{"formula": "Zn2MgS3", "sg": "#160", "xc": "MACE-MPA-0 (machine-learned potential)", "unit-cell volume (hexagonal axes) [Å³]": 382.2, "number of formula units Z": 3}
{"formula": "VPbBaO4", "sg": "#63", "xc": "PBEsol", "unit-cell volume [Å³]": 388.2, "number of formula units Z": 4, "volume per atom [Å³]": 13.87}
{"formula": "Al2IrTi", "sg": "#139", "xc": "r2SCAN+rVV10", "unit-cell volume (Z = 2) [Å³]": 115.5}
{"formula": "Cu3RhMg2", "sg": "#166", "xc": "r2SCAN+rVV10", "unit-cell volume (hexagonal axes) [Å³]": 257.4, "number of atoms in the cell": 18}
{"formula": "U5O13", "sg": "#57", "xc": "r2SCAN+U", "unit-cell volume [Å³]": 1120, "number of formula units Z": 4}
{"formula": "CuMgSr", "sg": "#12", "xc": "r²SCAN", "unit-cell volume (Z = 4) [Å³]": 325.4}
{"formula": "Ga4LaCa2", "sg": "#71", "xc": "r²SCAN", "unit-cell volume (14 atoms) [Å³]": 354.9, "volume per atom [Å³]": 25.35}
{"formula": "PtMn", "sg": "P4/mmm", "xc": "SevenNet-0 (machine-learned potential)", "remark": "doubtful: it relaxed to a cell whose proportions differ from the given one's by over 8%", "unit-cell volume (2 atoms) [Å³]": 30.40, "volume per atom [Å³]": 15.20}